DFT results

HfBi2 in P4/nmm; HSE06; unit-cell volume (6 atoms) 160.7 Å³
ScZrTi2N4 in P2/m; r²SCAN; unit-cell volume (8 atoms) 84.40 Å³
Ge3F8 in P2_1/c; r2SCAN+rVV10; unit-cell volume 286.4 Å³; number of atoms in the cell 22
Mg2SSe in Pmn21; HSE06; unit-cell volume (8 atoms) 194.8 Å³; volume per atom 24.35 Å³
HfV2N3 in P2_1/m; MACE-MPA-0 (machine-learned potential); unit-cell volume 118.3 Å³; number of atoms in the cell 12
VMoS2Te2 in P-6m2; PBE+D3(BJ); unit-cell volume 117.7 Å³; number of atoms in the cell 6
Cu8Ta2WS12 in I-42m; r2SCAN+rVV10; unit-cell volume (46 atoms) 935.6 Å³
Sr4Pb4FeAl3V4O24 in P-43m; HSE06; unit-cell volume (Z = 1) 446.4 Å³
Ni2In2Bi in P3m1; r²SCAN; unit-cell volume (10 atoms) 195.0 Å³; volume per atom 19.50 Å³
LuBr2I in Cmcm; PBEsol; unit-cell volume 489.2 Å³; number of formula units Z 4
Cs2Ga2As2O in C2/m; r²SCAN; unit-cell volume (14 atoms) 374.2 Å³; volume per atom 26.73 Å³
Au2Zr6N5 in R-3m; r²SCAN; unit-cell volume (hexagonal axes) 542.9 Å³; number of formula units Z 3
ordered Sn0.25Ge0.375Si0.375 in Cmm2; SG4; unit-cell volume 386.1 Å³; number of atoms in the cell 16; volume per atom 24.13 Å³
Hf4InGeN2 in P-6m2; r²SCAN; unit-cell volume (8 atoms) 127.6 Å³
MnPdCoNi5 in Pmm2; PBEsol; unit-cell volume 89.41 Å³; number of atoms in the cell 8
CsPtUNSe in P4/nmm; PBE; unit-cell volume (Z = 2) 241.5 Å³